First-principles data

Q: What does PBEsol give for La₅Ge₃ (#193)?
A: The unit cell volume (Z = 2) is 465.6 Å³.

Task: estimate the PBEsol result for Rh₄Zn₃Sn (#139).
Answer: unit cell volume 222.6 Å³ and number of atoms in the cell 16